formula  space group  system  method  result
BiCdS2Br  #12  valence-band holes  HSE06+SOC  Seebeck coefficient at 900 K (doping 1e+18 per cm³) 775 μV/K; Seebeck coefficient at 900 K (doping 1e+19 per cm³) 577 μV/K; Seebeck coefficient at 900 K (doping 1e+20 per cm³) 380 μV/K; Seebeck coefficient at 900 K (doping 1e+21 per cm³) 192 μV/K
BiFeOTe2  #1  (010) surface, top layer O, then 2 Bi  r2SCAN meta-GGA  work function 3.96 eV